DFT results

- K2LiV5O14·5H2O in P-1: r2SCAN self-trapped electron level depth 1.38 eV, energy gain on self-trapping of an excess electron 0.65 eV, energy level below the CBM of an electron self-trapped on V 1.38 eV
- YBi<sub>3</sub>O<sub>6</sub> in R-3: r2SCAN+rVV10 self-trapped electron level depth 1.97 eV, energy gain on self-trapping of an excess electron 0.59 eV, electron self-trapping energy at a metal or metalloid site 0.59 eV